Simulation summary

Within r²SCAN, CuNi2 (space group P-3m1) is found to have a ρλ along the worst axis of 6.83 ×10⁻¹⁶ Ω m² and a spin polarization of the current of 38 %. Within r2SCAN+rVV10, ordered CaTe0.2Se0.8 (space group I4/m) is found to have an elastic tensor component C16 of 10.1 GPa. Within r²SCAN, AlCa (space group Pmmn) is found to have a Ca 3d partial density of states at the Fermi level per eV per Ca atom of 0.44 and an Al 3p partial density of states at the Fermi level per eV per Al atom of 0.29. P6/mmm ThIr5(0001) with a P63/mmc WB2(0001) overlayer was studied in r2SCAN+rVV10, where its work of separation equals 6.49 J/m2, its shortest interatomic distance across the interface equals 2.62 Å and its work function of WB2 minus that of ThIr5 equals -0.585 eV.